First-principles data

| Compound | Space group | Functional | Result |
|---|---|---|---|
| Sc5PdSi4 | P4/mmm | GGA-PBEsol | cell volume V 173.4 Å³; number of atoms in the cell 10; volume per atom 17.34 Å³ |
| AgSbSe | #62 | SG4 | cell volume V (Z = 4) 340.4 Å³; volume per atom 28.37 Å³ |
| Be5Zn | #216 | HSE06 hybrid DFT | unit cell volume 217.2 Å³; number of formula units Z 4 |
| Ba4I7Cl | Pm | r2SCAN meta-GGA | unit cell volume 496.2 Å³; number of formula units Z 1 |